Simulation summary

r2SCAN+rVV10 gives AcPb<sub>2</sub>IClF<sub>5</sub> [C2, monoclinic] a volume of the conventional unit cell of 771.2 Å³ and a number of atoms in the cell of 40.
r2SCAN+rVV10 gives titanium(IV) selenide (TiSe<sub>2</sub>) [P6<sub>3</sub>/mmc, hexagonal] a unit cell volume (12 atoms) of 262.9 Å³.
DFT (r2SCAN) gives NbTa<sub>2</sub>VC<sub>4</sub> [R3m, rhombohedral] a unit cell volume (hexagonal axes) of 255.1 Å³ and a number of formula units Z of 3.
MACE-MPA-0 (machine-learned potential) gives AuRh<sub>2</sub>La<sub>2</sub> [P2/m, monoclinic] a volume of the conventional unit cell of 117.4 Å³ and a number of formula units Z of 1.
DFT (r2SCAN) gives Zr<sub>3</sub>Te [Pm-3n, cubic] a cell volume (Z = 2) of 176.1 Å³ and a volume per atom of 22.01 Å³.
DFT (r2SCAN) gives CuIn2 [P-3m1] a volume of the conventional unit cell (Z = 1) of 61.63 Å³.
DFT (PBE) predicts that ordered CdSe<sub>0.25</sub>Te<sub>0.75</sub> [R-3m, rhombohedral] has a cell volume V (hexagonal axes) of 660.2 Å³, a number of atoms in the cell of 24 and a volume per atom of 27.51 Å³.
r2SCAN+rVV10 predicts that Cd<sub>2</sub>GeCl<sub>6</sub> [P-31m, trigonal] has a cell volume (9 atoms) of 224.8 Å³.
BEEF-vdW gives AlCuIrNb [P4/nmm, tetragonal] a unit cell volume of 117.6 Å³, a number of atoms in the cell of 8 and a volume per atom of 14.71 Å³.
DFT (r2SCAN) predicts that Hf<sub>2</sub>MnTl<sub>2</sub>S<sub>6</sub> [C2/m, monoclinic] has a unit cell volume of 542.5 Å³ and a number of atoms in the cell of 22.
DFT (PBEsol) predicts that Lu2TiCo3 [P2/m] has a unit cell volume of 91.13 Å³ and a number of formula units Z of 1.
DFT (r2SCAN) predicts that RbSbC<sub>2</sub>O<sub>6</sub> [C2/c, monoclinic] has a unit cell volume of 632.0 Å³, a number of atoms in the cell of 40 and a volume per atom of 15.80 Å³.
DFT (r2SCAN) predicts that Cd2(AsO4)F [C2/c] has a unit cell volume (Z = 8) of 909.4 Å³.
r2SCAN+U predicts that cesium hexachloroplutonate(IV) (Cs<sub>2</sub>PuCl<sub>6</sub>) [P-3m1, trigonal] has a unit cell volume of 297.6 Å³ and a number of atoms in the cell of 9.
DFT (r2SCAN) gives Rh<sub>4</sub>CuCoTi<sub>6</sub> [I4/mmm, tetragonal] a conventional cell volume (24 atoms) of 346.6 Å³.
OFR2 predicts that Ni<sub>4</sub>PtCoW<sub>6</sub> [Amm2, orthorhombic] has a unit cell volume (24 atoms) of 320.1 Å³.
PET-OMAD-S (machine-learned potential) predicts that InSrCsI<sub>6</sub> [P312, trigonal] has a cell volume V of 460.6 Å³ and a number of formula units Z of 1.
DFT (PBEsol) predicts that Co<sub>4</sub>WTi [F-43m, cubic] has a unit-cell volume (Z = 4) of 279.2 Å³ and a volume per atom of 11.63 Å³.
DFT (r2SCAN) predicts that Hg<sub>3</sub>Ca<sub>3</sub>Sb<sub>4</sub> [P2<sub>1</sub>/m, monoclinic] has a conventional cell volume (Z = 2) of 591.0 Å³.
DFT (r2SCAN) gives InTc<sub>2</sub>Ti<sub>3</sub> [P4/mmm, tetragonal] a unit cell volume (Z = 1) of 97.26 Å³ and a volume per atom of 16.21 Å³.
DFT (PBEsol) gives M-type hexaferrite BaM a cell volume V (Z = 2) of 602.9 Å³ and a volume per atom of 9.420 Å³.
r2SCAN+D3(BJ) predicts that Te2PtS6 [C2/m] has a unit cell volume of 426.5 Å³ and a number of formula units Z of 2.
DFT (PBEsol) predicts that BiCuSr [P4/nmm, tetragonal] has a unit cell volume (6 atoms) of 158.0 Å³.
DFT (PBE) predicts that BaTl<sub>2</sub>SiS<sub>4</sub> [I-42m, tetragonal] has a unit cell volume (16 atoms) of 448.6 Å³.